compound  symmetry  method  unit cell volume [Å³]  number of atoms in the cell
hexagonal GaSSeTl  P6₃mc  LDA  195.7  8